First-principles data

With r2SCAN+rVV10, we obtain for SnSe (010) [Cmcm]/tetragonal CsN3 (112) an ideal work of separation (W_sep) of 0.32 J/m^2, a shortest interfacial contact distance of 2.89 Å and an interfacial dipole shift of 0.73 eV.
Calculations on AgAuS3 in P2_1/c, monoclinic with DFT-r2SCAN yield a ⟨q_Bader⟩(Ag) of 0.46 e, a ⟨q_Bader⟩(Au) of 0.13 e and a ⟨q_Bader⟩(S) of -0.20 e.
With r2SCAN+rVV10, we obtain for K2NiTe2 in Immm, orthorhombic a calculated Kane energy at the minimum direct band gap of 0.00 eV.
Calculations on WTe2 in Pmn21 with DFT-PBEsol yield a net spin moment of 0.00 μ_B/atom.
Calculations on AuSbO2 in R-3m (-3% biaxial strain in the (0001) plane) with MACE-MPA-0 (machine-learned potential) yield a mean atomic volume of 17.0 Å^3/atom.
With DFT-HSE06, we obtain for Ba4Se3Te in Pmmm a ΔEf of -2.22 eV per atom.
Calculations on V4O7F5 in C2 with DFT-HSE06 yield a calculated band gap in one spin channel of 3.31 eV.
With DFT-r2SCAN, we obtain for C40 chromium disilicide in P6_222, hexagonal (under 5 GPa) a relative change in volume ΔV/V0 of -2.149 %.
With r2SCAN+rVV10 with HSE06 band edges, we obtain for a Bi-site vacancy (V_Bi) in alpha-Bi2O2(SeO3) (4c position, (x, y, z) = (0.38, 0.25, 0.47), growth chemical potentials minimizing the defect's E_form) (remark: further charges may be stable) a formation energy at the VBM for charge state +1 of 3.06 eV, a formation energy at the VBM for charge state 0 of 3.79 eV, a formation energy at the VBM for charge state -1 of 5.06 eV and a formation energy at the VBM for charge state -3 of 7.53 eV.
Calculations on LaAu2O4 in I41/a with DFT-r2SCAN yield a mean atomic volume of 14.1 Å^3/atom.
With TM, we obtain for Sr4PbO5 in I4, tetragonal (remark: doubtful) a reciprocal of the direction-averaged inverse hole effective mass of 0.752 mₑ.
With DFT-r2SCAN, we obtain for Ba2MgIn3Sn4 in P-4m2, tetragonal a number of electrons in occupied 5s states per Sn atom of 1.5, a Sn 5s-band center vs. EF (occupied states) of -7.42 eV, a number of electrons in occupied 5p states per Sn atom of 3.1 and a Sn 5p-band center vs. EF (occupied states) of -2.69 eV.
Calculations on C9H14F6N3P in P-1, triclinic with r2SCAN+rVV10 yield a calculated Eg^dir of 4.86 eV.
With r2SCAN with HSE06 band edges, we obtain for a Ca-site vacancy (V_Ca) in Ca2PtSnO6 in P2_1/c, monoclinic (remark: further charges may be stable) an E(1-/2-) - E_VBM of 0.73 eV and an E_CBM - E(1-/2-) of 2.02 eV.
With r2SCAN+rVV10 with HSE06 band edges, we obtain for I4/mmm Ba2ZnN2(001) on Fm-3m MgO(100) a band offset VBM(Ba2ZnN2) − VBM(MgO) of 2.51 eV and a band offset CBM(Ba2ZnN2) − CBM(MgO) of -3.00 eV.
With DFT-r2SCAN, we obtain for ScHfFeNi in P4mm, tetragonal a mean atomic volume of 15.6 Å^3/atom.